Compound; Space group; Case; Functional; Remark; Result
Nb-Ga compound NbGa2; Pnma; -; r2SCAN; -; "energy above hull 0.0 meV/atom; cohesive energy 4.41 eV/atom; states at Fermi level 0.33 per eV per atom; unenhanced Sommerfeld coefficient 2.31 mJ/(mol K²); density 8.01 g/cm³"
calcium niobium germanide (CaNbGe3); P6_3/mmc; -; r2SCAN; -; "energy above hull 80 meV/atom; cohesive energy 4.47 eV/atom; states at Fermi level 0.25 per eV per atom; unenhanced Sommerfeld coefficient 3.00 mJ/(mol K²); density 5.71 g/cm³"
MgSr2SbO6; R-3; -; r2SCAN; -; "energy above hull 36 meV/atom; cohesive energy 4.97 eV/atom; states at Fermi level 0.43 per eV per atom; unenhanced Sommerfeld coefficient 10.1 mJ/(mol K²); density 5.43 g/cm³; formation energy with spin-orbit coupling -2.474 eV/atom"
non-crystalline aluminum hafnium oxynitride (Hf/(Al+Hf) = 0.3, N/(N+O) = 0.32); -; -; r2SCAN+rVV10; a learned potential made the glass; "vibrational entropy at 300 K 1.84 k_B per atom; zero-point energy 84.0 meV/atom"
Y-Pd-Ga compound Y4Pd3Ga; Pmm2; -; r2SCAN; -; "energy above hull 20 meV/atom; cohesive energy 4.81 eV/atom; states at Fermi level 0.64 per eV per atom; unenhanced Sommerfeld coefficient 12.00 mJ/(mol K²); density 6.81 g/cm³"
Hf-Mn-Pd compound Hf3Mn2Pd; P4/mmm; (110) surface, 4.5 Å film; PBEsol+DMFT; -; electronic heat capacity coefficient γ 79.50 mJ/(mol K²)
Y-Cu-Zn compound Y2Cu5Zn5; Pmmm; -; r2SCAN; -; "energy above hull 0.0 meV/atom; cohesive energy 3.24 eV/atom; states at Fermi level 0.50 per eV per atom; unenhanced Sommerfeld coefficient 14.3 mJ/(mol K²); density 7.36 g/cm³"
Ti-Ta-Sn compound Ti2TaSn; P4_2/mmc; -; PBEsol+DMFT; -; electronic heat capacity coefficient γ 23.076 mJ/(mol K²)
CoIr2; Pnma; -; r2SCAN; -; "energy above hull 53 meV/atom; cohesive energy 6.27 eV/atom; states at Fermi level 1.01 per eV per atom; unenhanced Sommerfeld coefficient 7.11 mJ/(mol K²); density 18.53 g/cm³; formation energy with spin-orbit coupling 0.042 eV/atom"
copper zinc germanide (Cu7Zn4Ge); P-1; -; r2SCAN; -; "energy above hull 39 meV/atom; cohesive energy 3.13 eV/atom; states at Fermi level 0.24 per eV per atom; unenhanced Sommerfeld coefficient 6.7 mJ/(mol K²); density 8.67 g/cm³"
Pt-Cu-Au compound PtCu5Au6; Immm; -; r2SCAN; -; "energy above hull 28 meV/atom; cohesive energy 3.86 eV/atom; states at Fermi level 0.29 per eV per atom; unenhanced Sommerfeld coefficient 8.0 mJ/(mol K²); density 15.77 g/cm³; formation energy with spin-orbit coupling -0.060 eV/atom"
Ti2WIn; P4/mmm; -; PBEsol+DMFT; -; electronic heat capacity coefficient γ 6.916 mJ/(mol K²)